Simulation summary

Task: estimate the r²SCAN result for the dilute limit of Cu doping in Fe$_{3}$Co$_{3}$Si$_{2}$ (Pn$\bar{3}$m).
Answer: Cu solution enthalpy 0.71 eV, enthalpy of solution of Cu at saturation 0.71 eV, change in supercell volume due to one Cu atom 2.9 Å^3 and change in heat of solution ΔH$_{sol}$ on going from the elemental reference to saturation 0.00 eV

Q: What does r²SCAN give for the dilute limit of Cu doping in Hf$_{2}$BC (Cmcm)?
A: The Cu solution enthalpy is 0.73 eV, the enthalpy of solution of Cu at saturation is 1.07 eV, the change in supercell volume due to one Cu atom is 8.0 Å^3 and the change in heat of solution ΔH$_{sol}$ on going from the elemental reference to saturation is 0.34 eV.

Q: What does r²SCAN give for the dilute limit of Cu doping in ScZrW$_{3}$C$_{5}$ (P3m1)?
A: The Cu solution enthalpy is 2.81 eV, the enthalpy of solution of Cu at saturation is 2.81 eV, the change in supercell volume due to one Cu atom is 10.3 Å^3 and the change in heat of solution ΔH$_{sol}$ on going from the elemental reference to saturation is 0.00 eV.